DFT (r2SCAN) predicts that NaRh$_6$In$_5$ (space group No. 12) has a unit-cell volume (Z = 2) of 392.4 Å³. DFT (r2SCAN) predicts that TiPd$_2$Au$_6$ (space group No. 12) has a volume of the conventional unit cell of 299.7 Å³, a number of formula units Z of 2 and a volume per atom of 16.65 Å³.